First-principles data

Compound; Space group; Functional; Sound velocity, longitudinal [km s⁻¹]; Transverse sound velocity [km s⁻¹]; Debye temperature (ΘD) [K]; expt.
Mn2SiO4; Pnma; DFT-r2SCAN; 6.88; 3.50; 514; longitudinal speed of sound = 6.988 km/s (olivine, single crystal, 298 K, Hill average of single-crystal constants, resonance), transverse speed of sound = 3.636 km/s (olivine, single crystal, 298 K, Hill average of single-crystal constants, resonance), Debye temperature = 535 K (300 K, from elastic constants)